Computed values

Formula & Space group & Method & Result \\
\hline
orthorhombic intermetallic Sc₅Rh₆Zn & Immm, No. 71 & r2SCAN & cell volume 381.8 Å³; number of atoms in the cell 24; volume per atom 15.91 Å³ \\
MgLu2Ag & Fm-3m & PBEsol+SOC & cell volume (16 atoms) 367.0 Å³ \\